Computed values

At the DFT (r2SCAN) level, Ba2Mg4In3Sn [#115] shows a spectral width of the hyperbolic regime of 0.00 eV and a mean imaginary dielectric constant ε₂ due to interband transitions at wavelengths of 800 to 2500 nm of 25.
According to DFT (r2SCAN), Mg5PdIn2 [I4/mmm] has a spectral width of the hyperbolic regime of 0.00 eV and a mean imaginary dielectric constant ε₂ due to interband transitions at wavelengths of 800 to 2500 nm of 46.
At the DFT (r2SCAN) level, Y2Cu3 [#63] shows a spectral width of the hyperbolic regime of 0.00 eV and a mean imaginary dielectric constant ε₂ due to interband transitions at wavelengths of 800 to 2500 nm of 52.
According to DFT (r2SCAN), CaMg4Cu2 [#136] has a spectral width of the hyperbolic regime of 0.00 eV and a mean imaginary dielectric constant ε₂ due to interband transitions at wavelengths of 800 to 2500 nm of 50.
At the DFT (r2SCAN) level, Mg2Zr2Zn [#139] shows a spectral width of the hyperbolic regime of 0.00 eV and a mean imaginary dielectric constant ε₂ due to interband transitions at wavelengths of 800 to 2500 nm of 40.
According to DFT (r2SCAN), LaHfPd2 [#166] has a spectral width of the hyperbolic regime of 0.00 eV and a mean imaginary dielectric constant ε₂ due to interband transitions at wavelengths of 800 to 2500 nm of 33.
According to DFT (r2SCAN), SrPd6Sb4 [P-6m2] has a spectral width of the hyperbolic regime of 0.00 eV and a mean imaginary dielectric constant ε₂ due to interband transitions at wavelengths of 800 to 2500 nm of 41.
According to DFT (r2SCAN), Ca6RhAu5 [Immm] has a spectral width of the hyperbolic regime of 0.00 eV and a mean imaginary dielectric constant ε₂ due to interband transitions at wavelengths of 800 to 2500 nm of 14.